DFT results

monoclinic Bi2Ba4P (C2/m, No. 12) / r2SCAN+rVV10 / pressure coefficient of the band gap dE_g/dP -60.2 meV/GPa / calculated volumetric deformation potential of the energy gap 1.49 eV / calculated direct-gap volume deformation potential aV 1.28 eV / fractional change in magnetic moment per fractional change in volume 1.60 / bulk modulus 24.7 GPa
α-LaB3O6 / r2SCAN / pressure coefficient of the band gap dE_g/dP 63.6 meV/GPa / calculated volumetric deformation potential of the energy gap -7.55 eV / bulk modulus 119 GPa
AgAlCl4 (I-4) / r2SCAN+rVV10 / pressure coefficient of the band gap dE_g/dP -39.1 meV/GPa / calculated volumetric deformation potential of the energy gap 0.51 eV / calculated direct-gap volume deformation potential aV 0.44 eV / bulk modulus 13.1 GPa
PbFCl-type CeOBr / r2SCAN+rVV10 / pressure coefficient of the band gap dE_g/dP -42.1 meV/GPa / calculated volumetric deformation potential of the energy gap 1.92 eV / calculated direct-gap volume deformation potential aV 1.91 eV / fractional change in magnetic moment per fractional change in volume 0.02 / bulk modulus 45.6 GPa
orthorhombic Ag2ZrSe2O6F2 (Cmce, No. 64) / r2SCAN / pressure coefficient of the band gap dE_g/dP -84.4 meV/GPa / calculated volumetric deformation potential of the energy gap 3.82 eV / calculated direct-gap volume deformation potential aV 3.82 eV / bulk modulus 45.3 GPa
trigonal ZrGa2Ba3O8 (P-3m1, No. 164) / r2SCAN / pressure coefficient of the band gap dE_g/dP 43.1 meV/GPa / calculated volumetric deformation potential of the energy gap -4.52 eV / calculated direct-gap volume deformation potential aV -4.11 eV / bulk modulus 105 GPa
triclinic N4H14S2O8 (P-1, No. 2) / r2SCAN+rVV10 / pressure coefficient of the band gap dE_g/dP 142 meV/GPa / calculated volumetric deformation potential of the energy gap -3.65 eV / calculated direct-gap volume deformation potential aV -3.57 eV / bulk modulus 25.8 GPa
monoclinic VTiCrS4 (Cm, No. 8) / r2SCAN / pressure coefficient of the band gap dE_g/dP -13.4 meV/GPa / calculated volumetric deformation potential of the energy gap 1.03 eV / calculated direct-gap volume deformation potential aV 1.10 eV / fractional change in magnetic moment per fractional change in volume 0.73 / bulk modulus 76.6 GPa
K2LaAcTe4 (P2/m) / r2SCAN+rVV10 / pressure coefficient of the band gap dE_g/dP -71.8 meV/GPa / calculated volumetric deformation potential of the energy gap 1.95 eV / calculated direct-gap volume deformation potential aV 1.92 eV / bulk modulus 27.2 GPa
ZnGeN2 (I-42d) / r2SCAN / pressure coefficient of the band gap dE_g/dP 31.3 meV/GPa / calculated volumetric deformation potential of the energy gap -5.87 eV / calculated direct-gap volume deformation potential aV -5.87 eV / bulk modulus 188 GPa
tetragonal CrCoCuO4 (P4_122, No. 91) / r2SCAN+U / pressure coefficient of the band gap dE_g/dP 7.1 meV/GPa / calculated volumetric deformation potential of the energy gap -1.32 eV / calculated direct-gap volume deformation potential aV -2.16 eV / fractional change in magnetic moment per fractional change in volume 0.94 / bulk modulus 186 GPa
tetragonal Au2BaO4 (I4_1/a, No. 88) / r2SCAN / pressure coefficient of the band gap dE_g/dP 13.4 meV/GPa / calculated volumetric deformation potential of the energy gap -1.32 eV / calculated direct-gap volume deformation potential aV -1.90 eV / bulk modulus 98.2 GPa
rhombohedral NbRhSr2O6 (R-3, No. 148) / r2SCAN / pressure coefficient of the band gap dE_g/dP 16.4 meV/GPa / calculated volumetric deformation potential of the energy gap -3.00 eV / calculated direct-gap volume deformation potential aV -3.13 eV / bulk modulus 183 GPa
tetragonal Ti3La2K2O10 (I4/mmm, No. 139) / r2SCAN / pressure coefficient of the band gap dE_g/dP 2.8 meV/GPa / calculated volumetric deformation potential of the energy gap -0.32 eV / calculated direct-gap volume deformation potential aV 0.20 eV / bulk modulus 112 GPa
TcC4H6S4 (C2/m) / r2SCAN+rVV10 / pressure coefficient of the band gap dE_g/dP -51.4 meV/GPa / calculated volumetric deformation potential of the energy gap 0.68 eV / calculated direct-gap volume deformation potential aV 0.33 eV / bulk modulus 13.3 GPa
RbBrO4 (Pnma) / r2SCAN / pressure coefficient of the band gap dE_g/dP 2.7 meV/GPa / calculated volumetric deformation potential of the energy gap -0.05 eV / calculated direct-gap volume deformation potential aV 0.00 eV / bulk modulus 17.4 GPa